Simulation summary

| Crystal | Symmetry | Method | Result |
|---|---|---|---|
| As2Se3 | C2/m | r²SCAN+D3(BJ) | unit cell volume (20 atoms) 479.6 Å³ |
| RbHgInF6 | P312 | SevenNet-l3i5 (machine-learned potential) | unit cell volume (Z = 1) 185.3 Å³ |
| Ti7N6 | R-3 | DFT-r2SCAN | unit cell volume (hexagonal axes, Z = 3) 397.0 Å³ |
| Mg2Hg4SeTe5 | Cm | SevenNet-l3i5 (machine-learned potential) | unit cell volume (24 atoms) 844.4 Å³; volume per atom 35.18 Å³ |